Calculated properties

At the r2SCAN+rVV10 level, polar orthorhombic ZrO₂(100) with a TiGa₃(112) overlayer (remark: this method failed a lab check: work of separation) shows a W_sep of 1.56 J/m2. According to r2SCAN+rVV10, P4/nmm WO3(001) on P-3m1 SrMg2As2(0001) has a W_sep of 0.705 J/m2, a minimum interfacial distance of 1.94 Å and an interface dipole barrier of 1.68 eV. At the r2SCAN+rVV10 level, Ag(001) on top of AlN(101̄0) (wurtzite structure) (remark: this method failed its lab check) shows a W_sep of 1.46 J/m2, an adhesion work (no more than twice the surface energy of the metal) of 1.46 J/m2 and a θc of 82 degrees. At the r2SCAN+rVV10 level, Pm-3m LaPd3(110) on I4/m Nb5Se4(100) shows a W_sep of 1.33 J/m2, a minimum interfacial distance of 2.46 Å and a work function difference (film minus the substrate) of 0.12 eV.